DFT results

Q: What does r²SCAN+rVV10 give for CsYCoS3 (Cmcm)?
A: The cell volume V (Z = 4) is 634.8 Å³.

Task: estimate the HSE06+D3 result for C6H7NO3 (P2_1/m).
Answer: unit-cell volume (34 atoms) 318.9 Å³

Task: estimate the DFT (r2SCAN) result for AgAu2Pd2Zn2 (C2/m).
Answer: cell volume V (14 atoms) 218.6 Å³

Q: What does HISS give for SiTiW (Pnma)?
A: The volume of the unit cell (12 atoms) is 178.5 Å³ and the volume per atom is 14.87 Å³.

Task: estimate the DFT-PBEsol result for AlBi3O6 (Imm2).
Answer: volume of the unit cell (20 atoms) 286.1 Å³ and volume per atom 14.31 Å³

Q: What does PET-MAD-S 1.6 (machine-learned potential) give for Mo13TaTi2 (P4/mmm)?
A: The conventional cell volume is 252.9 Å³ and the number of atoms in the cell is 16.

Task: estimate the PET-OMAD-S (machine-learned potential) result for Pb6SSe2Te3 (C2/m).
Answer: cell volume V 728.9 Å³ and number of formula units Z 2

Task: estimate the DFT-PBE result for Gd3H2NO2 (R3m).
Answer: unit cell volume (hexagonal axes, Z = 3) 326.9 Å³